First-principles data

1. UCaGe2O7 in C2, no. 5: r²SCAN+U shifted to the HSE06 gap principal refractive index at 589 nm (axis inclined 7° to c) 1.80, principal refractive index at 589 nm (axis close to the bc-plane normal) 1.82, refractive index n along [010] at λ = 589 nm 1.83
2. WSn3O6 in C2/c, no. 15: r²SCAN+rVV10 shifted to the HSE06 gap principal refractive index at 589 nm (axis inclined 35° to c) 2.45, refractive index n along [010] at λ = 589 nm 2.59, 589 nm refractive index along an indicatrix axis inclined at 13° to a 2.61
3. WLiKBr6 in P-31c, no. 163: r²SCAN+U+rVV10 shifted to the HSE06 gap ordinary-ray index of refraction at a wavelength of 589 nm 2.14, refractive index at 589 nm for light polarized along c 2.05
4. Na2BF5 in I41/amd, no. 141: r²SCAN shifted to the HSE06 gap ordinary-ray index of refraction at a wavelength of 589 nm 1.30, refractive index at 589 nm for light polarized along c 1.29
5. ScBiBa2S5 in Cmc21, no. 36: r²SCAN+rVV10 shifted to the HSE06 gap a-axis refractive index at 589 nm 2.89, refractive index n along [010] at λ = 589 nm 2.96, refractive index at 589 nm for light polarized along c 3.00
6. GdGaO3 in Pnma: r²SCAN shifted to the HSE06 gap a-axis refractive index at 589 nm 2.07, refractive index n along [010] at λ = 589 nm 2.05, refractive index at 589 nm for light polarized along c 2.08
7. MoHf3Ca3N8 in R-3m, no. 166: r²SCAN shifted to the HSE06 gap ordinary-ray index of refraction at a wavelength of 589 nm 3.94, refractive index at 589 nm for light polarized along c 3.31
8. KFr3Te2O8 in P-3m1, no. 164: r²SCAN shifted to the HSE06 gap ordinary-ray index of refraction at a wavelength of 589 nm 1.71, refractive index at 589 nm for light polarized along c 1.75
9. OsInLi4O6 in C2, no. 5: r²SCAN shifted to the HSE06 gap RI (λ = 589 nm, ⊥ ab plane) 2.06, refractive index n at 24° from [010] (λ = 589 nm) 2.17, 589 nm refractive index along an indicatrix axis inclined at 24° to a 2.27
10. Sb2O5 in Cmmm: r²SCAN shifted to the HSE06 gap a-axis refractive index at 589 nm 2.04, refractive index n along [010] at λ = 589 nm 2.06, refractive index at 589 nm for light polarized along c 1.99 [experiment: Sb2O5 (C2/c): refractive index 2 (at 589 nm)]
11. MnCaRbBr5 in C2/c, no. 15: r²SCAN+U+rVV10 shifted to the HSE06 gap 589 nm refractive index along an indicatrix axis inclined at 12° to a 1.74, refractive index n along [010] at λ = 589 nm 1.75, principal refractive index at 589 nm (axis inclined 10° to c) 1.77
12. SnTiO4 in I41md, no. 109: r²SCAN shifted to the HSE06 gap ordinary-ray index of refraction at a wavelength of 589 nm 2.20, refractive index at 589 nm for light polarized along c 2.35
13. PoS in P1, no. 1: r²SCAN shifted to the HSE06 gap+SOC 589 nm refractive index along an indicatrix axis inclined at 10° to a 3.74, refractive index n at 43° from [010] (λ = 589 nm) 3.99, principal refractive index at 589 nm (axis inclined 24° to c) 5.01
14. FeKCl2F in P4/mmm, no. 123: r²SCAN+U shifted to the HSE06 gap ordinary-ray index of refraction at a wavelength of 589 nm 1.75, refractive index at 589 nm for light polarized along c 1.66
15. TiAg3Y3S8 in R-3m, no. 166: r²SCAN shifted to the HSE06 gap ordinary-ray index of refraction at a wavelength of 589 nm 3.32, refractive index at 589 nm for light polarized along c 3.13
16. AmCO3F in P-62m, no. 189: r²SCAN shifted to the HSE06 gap ordinary-ray index of refraction at a wavelength of 589 nm 1.75, refractive index at 589 nm for light polarized along c 1.97
17. Ga2TeSeS in Cc, no. 9: r²SCAN+rVV10 shifted to the HSE06 gap 589 nm refractive index along an indicatrix axis inclined at 3° to a 2.88, refractive index n along [010] at λ = 589 nm 2.94, refractive index n for 589 nm light polarised almost normal to the a–b plane 2.95
18. Ce2O2CN2 in P63/mmc, no. 194: r²SCAN shifted to the HSE06 gap ordinary-ray index of refraction at a wavelength of 589 nm 1.93, refractive index at 589 nm for light polarized along c 2.16
19. RaPoI in Immm, no. 71: r²SCAN+rVV10 shifted to the HSE06 gap a-axis refractive index at 589 nm 2.26, refractive index n along [010] at λ = 589 nm 3.04, refractive index at 589 nm for light polarized along c 2.24
20. VScO4 in C2/m, no. 12: r²SCAN shifted to the HSE06 gap principal refractive index at 589 nm (axis inclined 21° to c) 2.15, 589 nm refractive index along an indicatrix axis inclined at 37° to a 2.31, refractive index n along [010] at λ = 589 nm 2.36